Calculated properties

Crystal	Space group	System	Functional	Remark	Result
In$_{5}$GaSb$_{6}$	P3m1, no. 156	at p = 6 GPa	r2SCAN	-	lattice constant a 4.410 Å; lattice constant c 21.92 Å; density 6.180 g/cm³; mean distance to the nearest neighbour 2.699 Å; shortest distance from Ga to its first shell of neighbours 2.594 Å; longest distance from Ga to its first shell of neighbours 2.653 Å
antiperovskite Mn$_{3}$SnN	-	double counting: fixed, kelvin: 600	r²SCAN+DMFT at 600 K with a fixed double counting, paramagnetic	-	paramagnet's gap by DMFT 0.0 eV; largest instantaneous local moment along one axis by DMFT 3.33 μB
Lu$_{3}$PSe$_{2}$	P$\bar{3}$m1, no. 164	-	HSE06	-	calculated band gap 0.00 eV
Ti$_{2}$NiPd$_{9}$	P4/mmm, no. 123	-	r2SCAN	-	states at the Fermi level per eV per atom of its element (Ti 3d) 0.46; states at the Fermi level per eV per atom of its element (Ni 3d) 0.77; states at the Fermi level per eV per atom of its element (Pd 4d) 0.43
m-HfO$_{2}$	-	($\mathrm{Mg_{Hf}}$–$\mathrm{Sr_{Hf}}$) defect complex	r2SCAN	the host may rearrange around Mg_Hf–Sr_Hf(0); the host may rearrange around Sr_Hf(0)	binding energy (positive if they attract) (Mg_Hf(0) + Sr_Hf(0) → Mg_Hf–Sr_Hf(0)) 1.30 eV
Bi$_{6}$MgO$_{8}$(SO$_{4}$)$_{2}$	C2, no. 5	$\mathrm{Mg_{Bi}}$, 4c position, (x, y, z) = (0.02, 0, 0.69)	HSE06	further charges may be stable	transition level above valence band (0/-1) 0.68 eV; transition level below conduction band (0/-1) 3.62 eV
KNa$_{2}$Pu$_{2}$O$_{7}$	Cmcm, no. 63	-	r2SCAN	-	volume 15.0 Å³/atom
YHf$_{2}$Ru$_{3}$	P4/mmm, no. 123	-	r2SCAN	-	volume 17.7 Å³/atom